## AlB₅Sb₆ [P6̄2m]
PBE+D3(BJ) results
unit cell volume: 274.4 Å³
number of atoms in the cell: 12

## AlTaWO₇ [Pnna]
r²SCAN+rVV10 results
volume of the unit cell: 422.8 Å³
number of atoms in the cell: 40

## PuCm₂O₆ [P3̄m1]
r²SCAN results
volume of the conventional unit cell (9 atoms): 118.9 Å³

## InAlGaSe₃ [Cm]
r²SCAN+D3(BJ) results
unit-cell volume: 634.3 Å³
number of atoms in the cell: 24

## Sr3ScHf2As6 [C2/m]
r²SCAN+rVV10 results
unit cell volume: 590.2 Å³
number of formula units Z: 2

## CoV2O6 [C2/c]
r²SCAN+U results
conventional cell volume: 479.5 Å³
number of atoms in the cell: 36
volume per atom: 13.32 Å³

## SnSiTe3 [P-31m]
rev-vdW-DF2 results
unit-cell volume (10 atoms): 311.7 Å³
volume per atom: 31.17 Å³

## Sc₂Ti₂B₅C [R3̄m]
r²SCAN results
cell volume V (hexagonal axes): 622.2 Å³
number of formula units Z: 6
volume per atom: 10.37 Å³

## Pd2Ga3 [P-3m1]
LDA results
volume of the unit cell: 78.31 Å³
number of formula units Z: 1

## WMoRuPt [Pmmm]
r²SCAN results
cell volume V (Z = 1): 59.71 Å³

## Sc₂Rh₂Zn [Immm]
MACE-MPA-0 (machine-learned potential) results
cell volume (Z = 2): 177.9 Å³

## Sc₂PdCu₂ [I4/mmm]
HSE06 results
cell volume (Z = 2): 163.9 Å³

## wurtsalt ZnZrN₂
HSE06+D3 results
unit cell volume: 47.60 Å³
number of atoms in the cell: 4

## Na₃Sn₂ClF₆ [R3̄c]
PBEsol results
cell volume V (hexagonal axes): 1218 Å³
number of atoms in the cell: 72

## Sm₂BiHO [I4̄m2]
r²SCAN results
unit-cell volume (Z = 2): 197.4 Å³

## HgZn3S3Te [P3m1]
Stillinger-Weber (force field) results
cell volume: 186.9 Å³
number of formula units Z: 1